Simulation summary

Task: estimate the r²SCAN+rVV10 result for C36H30Cl4O2P2Ti (P-1).
Answer: volume of the conventional unit cell (Z = 1) 830.2 Å³

Task: estimate the MACE-MPA-0 (machine-learned potential) result for FePd (R-3m, rhombohedral).
Answer: volume of the conventional unit cell (hexagonal axes, Z = 3) 84.51 Å³

Q: What does r²SCAN+U give for NiNb2O4(SO3)2 (P-1, triclinic)?
A: The unit-cell volume (15 atoms) is 193.9 Å³.

Q: What does MS0 give for Ni2HfGe2 (I4/mmm, tetragonal)?
A: The volume of the unit cell (Z = 2) is 141.3 Å³ and the volume per atom is 14.13 Å³.

Task: estimate the r²SCAN+rVV10 result for Ge5Si2C7 (R3m, rhombohedral).
Answer: volume of the conventional unit cell (hexagonal axes) 501.0 Å³, number of atoms in the cell 42 and volume per atom 11.93 Å³

Task: estimate the r²SCAN+rVV10 result for Sr2Ta2O7 (Cmcm).
Answer: unit cell volume (44 atoms) 610.3 Å³ and volume per atom 13.87 Å³

Q: What does r2SCAN meta-GGA give for sulvanite-type Cu3VSe4?
A: The conventional cell volume is 173.8 Å³ and the number of formula units Z is 1.

Task: estimate the DFT (PBEsol) result for Cu2CdSnSSe3 (Cm, monoclinic).
Answer: volume of the unit cell 370.0 Å³, number of formula units Z 2 and volume per atom 23.13 Å³

Task: estimate the r2SCAN meta-GGA result for RbRaBr3 (Pnma, orthorhombic).
Answer: volume of the conventional unit cell (20 atoms) 802.6 Å³ and volume per atom 40.13 Å³

Task: estimate the MACE-MPA-0 (machine-learned potential) result for KYRuH6 (F-43m, cubic).
Answer: cell volume (Z = 4) 389.7 Å³

Task: estimate the PET-OMAD-S (machine-learned potential) result for alpha-quartz SiO2.
Answer: unit cell volume 116.0 Å³ and number of formula units Z 3

Task: estimate the PET-OMat-S+D3(BJ) (machine-learned potential) result for matlockite-type BaFBr (P4/nmm).
Answer: volume of the conventional unit cell (6 atoms) 153.6 Å³

Q: What does r2SCAN meta-GGA give for Cs2PoOF4 (Cmcm, orthorhombic)?
A: The volume of the unit cell is 729.3 Å³ and the number of atoms in the cell is 32.

Q: What does HSE06 hybrid DFT give for BaCuSeF (P4/nmm, tetragonal)?
A: The cell volume V is 165.4 Å³, the number of formula units Z is 2 and the volume per atom is 20.67 Å³.

Q: What does HSE12 give for Ca2Ir2GaSi (P4mm)?
A: The cell volume V (Z = 1) is 122.5 Å³ and the volume per atom is 20.41 Å³.

Task: estimate the PET-MAD-S 1.6 (machine-learned potential) result for HfZr4 (Immm, orthorhombic).
Answer: unit cell volume 230.6 Å³ and number of formula units Z 2